First-principles data

ZrTeSe (space group Cm) by DFT-PBEsol -> unit cell volume 279.9 Å³, number of formula units Z 4
Zn<sub>2</sub>SeTe (space group P-4m2) by DFT (r2SCAN) -> unit cell volume 102.3 Å³, number of formula units Z 1
ordered Ga<sub>0.4</sub>Al<sub>0.6</sub>P<sub>0.6</sub>Sb<sub>0.4</sub> (space group R3m) by DFT-PBEsol -> unit cell volume (hexagonal axes, 30 atoms) 706.1 Å³
Pb<sub>2</sub>Zn<sub>3</sub>SeTe<sub>4</sub> (space group Immm) by SevenNet-0 (machine-learned potential) -> unit cell volume (20 atoms) 558.8 Å³
Li<sub>5</sub>Sr<sub>2</sub>Ni<sub>2</sub>N<sub>4</sub> (space group I4/mmm) by DFT-PBE -> unit cell volume 413.7 Å³, number of formula units Z 2
CsRb<sub>3</sub>Cl<sub>2</sub>Br<sub>2</sub> (space group I4/mmm) by DFT-PBE -> unit cell volume 677.9 Å³, number of formula units Z 2
K<sub>2</sub>NiO<sub>3</sub> (space group Pnma) by r2SCAN+U -> unit cell volume (24 atoms) 361.7 Å³
Li<sub>2</sub>Si (space group R-3m) by DFT-PBEsol -> unit cell volume (hexagonal axes, 18 atoms) 299.5 Å³